At the r²SCAN level, MnAm6Ge2S14 (P3) shows a cell volume V of 514.3 Å³ and a number of formula units Z of 1. According to r2SCAN+SOC, tetragonal As1 Pd1 Sb1 Sr1 Zn1 (#129) has a cell volume (Z = 2) of 223.0 Å³ and a volume per atom of 22.30 Å³.